Lu2BeO4 (I-42d) by r2SCAN => formation energy -3.49 eV/atom
NiTa2O6 (P42/mnm) by r2SCAN => formation energy -2.69 eV/atom
BaMg2Zn (R3m) by r2SCAN => formation energy -0.08 eV/atom
Tb4Co3Ga16 (P4/mmm) by r2SCAN => formation energy -0.53 eV/atom